Calculated properties

Formula & Symmetry & Method & Result \\
\hline
SbSe & Imm2 & r2SCAN+rVV10 & states at the Fermi level per eV per atom of its element (Sb 5s) 0.004; states at the Fermi level per eV per atom of its element (Sb 5p) 0.033; states at the Fermi level per eV per atom of its element (Se 4p) 0.026 \\
La3Pd2Ag9 & Immm & r2SCAN & states at the Fermi level per eV per atom of its element (La 5d) 0.86; states at the Fermi level per eV per atom of its element (La 4f) 0.094; states at the Fermi level per eV per atom of its element (Pd 4d) 0.16; states at the Fermi level per eV per atom of its element (Ag 4d) 0.040 \\